Within LDA, wurtzite MgSe in P63mc (+2% biaxial strain in the (0001) plane) is found to have a cell volume per atom of 26 Å3/atom.
The vacancy-chlorine pair (VMo–ClS) in 2H-MoS2 was studied in HSE06 (remark: Cl_S–v_Mo(-3) may not be converged), where its total magnetic moment in charge state -3 equals 0 Bohr magnetons.
Within HSE06, a missing oxygen atom (VO) in La2W2O9 in P-1 (Wyckoff 2i, at 0.18 0.53 0.9 in direct coordinates) (remark: further charges may be stable) is found to have a (2+/+) charge transition level above the VBM of 3.72 eV, a (2+/+) charge transition level below the CBM of 0.77 eV, a (+/0) charge transition level above the VBM of 4.36 eV and a (+/0) charge transition level below the CBM of 0.13 eV.
Mg14ZnIn in P4/mmm was studied in r²SCAN, where its product of resistivity and electron mean free path along the least favourable axis equals 10.6 ×10⁻¹⁶ Ω m².
CoPt3 in C2/m (+2.4% biaxial strain in the (001) plane) was studied in PET-OMat-S (machine-learned potential), where its frequency of the lowest Γ-point optical mode (negative values denote imaginary frequencies) equals 77.14 1/cm.
Pt8GaAl2 in Immm was studied in r²SCAN, where its partial DOS of Pt 5d states at EF per eV and Pt atom equals 0.42, its partial DOS of Ga 4s states at EF per eV and Ga atom equals 0.079, its partial DOS of Ga 4p states at EF per eV and Ga atom equals 0.18 and its partial DOS of Al 3p states at EF per eV and Al atom equals 0.18.
Within r2SCAN+rVV10, Nb2VS4 in P-31m is found to have a shear modulus of 77 GPa and a modulus of elasticity of 185 GPa.
Within r2SCAN+rVV10, LaZrSe3 in C2/m is found to have a cell volume per atom of 26 Å3/atom.